Calculated properties

| compound | space group | functional | electron density-of-states effective mass [m0] | effective density of states at the conduction band edge at room temperature [cm⁻³] | energy separation to the next conduction band [eV] | hole effective mass mh* [m0] | hole DOS effective mass [m0] | Nv at room temperature [cm⁻³] |
|---|---|---|---|---|---|---|---|---|
| C14H11NO4 | C2/c | r2SCAN+rVV10 | 2.7 | 1.1e+20 | 0.00 | 4.0 | 5.4 | 3.1e+20 |